Calculated properties

According to r2SCAN with HSE06 band edges, a Sn vacancy in Zn2SnSiAs4 (I-4) (remark: further charges may be stable) has a (+2/+1) thermodynamic transition level above the valence band edge of 0.31 eV, a (+2/+1) thermodynamic transition level below the conduction band edge of 1.05 eV, a (+1/0) thermodynamic transition level above the valence band edge of 0.46 eV, a (+1/0) thermodynamic transition level below the conduction band edge of 0.91 eV, a (0/−3) thermodynamic transition level above the valence band edge of 1.00 eV and a (0/−3) thermodynamic transition level below the conduction band edge of 0.37 eV.

At the r2SCAN with HSE06 band edges level, a substitutional F impurity at the O site in TiSn7O16 (Immm) (crystallographic site 8l, atomic coordinates 0, 0.19, 0.12) (remark: further charges may be stable) shows a (+1/0) thermodynamic transition level above the valence band edge of 2.75 eV and a (+1/0) thermodynamic transition level below the conduction band edge of 0.63 eV.

At the r2SCAN with HSE06 band edges level, interstitial H in TmAgSe2 (P212121) (remark: 4f levels left out) shows a (+1/−1) thermodynamic transition level above the valence band edge of 1.10 eV and a (+1/−1) thermodynamic transition level below the conduction band edge of 0.95 eV.

According to r2SCAN with HSE06 band edges, S on F's site in NaY(PO4)F (C2/m) (remark: further charges may be stable) has a (+3/+2) thermodynamic transition level above the valence band edge of 1.38 eV, a (+3/+2) thermodynamic transition level below the conduction band edge of 6.14 eV, a (+2/+1) thermodynamic transition level above the valence band edge of 1.53 eV, a (+2/+1) thermodynamic transition level below the conduction band edge of 5.99 eV, a (+1/0) thermodynamic transition level above the valence band edge of 2.79 eV and a (+1/0) thermodynamic transition level below the conduction band edge of 4.73 eV.

At the HSE06 hybrid DFT level, a substitutional C impurity at the B site adjacent to a substitutional S impurity at the N site in zinc-blende BN (remark: C_B–S_N can rearrange into a lower defect) shows a (+2/+1) thermodynamic transition level above the valence band edge of 4.00 eV and a (+2/+1) thermodynamic transition level below the conduction band edge of 1.79 eV.

According to r2SCAN with HSE06 band edges, a substitutional Ga impurity at the Sn site in cubic SnO2 (Pa-3) has a (+2/+1) thermodynamic transition level above the valence band edge of 0.88 eV, a (+2/+1) thermodynamic transition level below the conduction band edge of 1.69 eV, a (+1/0) thermodynamic transition level above the valence band edge of 0.94 eV, a (+1/0) thermodynamic transition level below the conduction band edge of 1.63 eV, a (0/−1) thermodynamic transition level above the valence band edge of 1.00 eV and a (0/−1) thermodynamic transition level below the conduction band edge of 1.57 eV.

At the r2SCAN+rVV10 with HSE06 band edges level, a S self-interstitial in Cd3TeS2 (Fdd2) shows a (+1/0) thermodynamic transition level above the valence band edge of 0.20 eV and a (+1/0) thermodynamic transition level below the conduction band edge of 1.47 eV.

According to HSE06 hybrid DFT, an O self-interstitial in X1-Lu2SiO5 (remark: further charges may be stable) has a (0/−2) thermodynamic transition level above the valence band edge of 2.53 eV and a (0/−2) thermodynamic transition level below the conduction band edge of 3.82 eV.